formula	symmetry	functional	remark	result
MgSiF6	Fm-3m	DFT (r2SCAN)	-	volume of the unit cell (Z = 4) 391.4 Å³
NiGeP	P21/c	DFT (r2SCAN)	-	volume of the conventional unit cell (12 atoms) 172.9 Å³
FeRu2B	P-6m2	DFT (r2SCAN)	-	volume of the conventional unit cell 46.56 Å³; number of atoms in the cell 4; volume per atom 11.64 Å³
ScSe	P63/mmc	rev-vdW-DF2	-	unit-cell volume 81.69 Å³; number of formula units Z 2; volume per atom 20.42 Å³
Ba2HfOS3	Immm	DFT (r2SCAN)	-	unit cell volume 337.7 Å³; number of atoms in the cell 14
RuIrSi4	R-3m	revPBE	doubtful: it relaxed to a cell whose proportions differ from the given one's by over 8%	conventional cell volume (hexagonal axes) 280.8 Å³; number of atoms in the cell 18; volume per atom 15.60 Å³
Pd2Si3	P63/mmc	rev-vdW-DF2	-	conventional cell volume 161.1 Å³; number of atoms in the cell 10
NbW2MoB4	Amm2	DFT (LDA)	-	unit-cell volume 163.7 Å³; number of formula units Z 2
Al5PBi2Sb2	Imm2	DFT-PBEsol	-	conventional cell volume (Z = 2) 563.8 Å³
alpha-MnMoO4	-	vdW-DF3-opt2	-	unit cell volume 668.6 Å³; number of atoms in the cell 48
Ta2MoN2	I4/mmm	DFT (r2SCAN)	-	cell volume V 117.2 Å³; number of atoms in the cell 10
In2GaBTe6	P-6m2	DFT-PBEsol	-	unit cell volume 292.4 Å³; number of formula units Z 1